Task: estimate the r²SCAN+rVV10 result for SrZnSb3 [C2/m].
Answer: enthalpy of formation -0.55 eV per atom

Task: estimate the revTPSS result for Hf4SnBN4 [I4/m].
Answer: enthalpy of formation -1.16 eV per atom

Task: estimate the r²SCAN result for LaAuIn2 [I4/mmm].
Answer: enthalpy of formation -0.66 eV per atom

Q: What does r²SCAN+rVV10 give for Nb2WSe2S4 [Cm]?
A: The enthalpy of formation is -1.02 eV per atom.